{"formula": "C22H12S2", "sg": "P2_1", "xc": "r2SCAN+rVV10", "volume of the conventional unit cell [Å³]": 732.2, "number of atoms in the cell": 72, "volume per atom [Å³]": 10.17}
{"formula": "PdInAu2Sn2", "sg": "R3m", "xc": "GGA-PBEsol", "volume of the conventional unit cell (hexagonal axes, 18 atoms) [Å³]": 398.2}
{"formula": "Tl3In2I5", "sg": "C2/m", "xc": "r2SCAN+rVV10", "volume of the conventional unit cell [Å³]": 831.0, "number of formula units Z": 2}
{"formula": "In2O", "sg": "P-3m1", "xc": "GGA-PBEsol", "volume of the conventional unit cell (3 atoms) [Å³]": 58.37}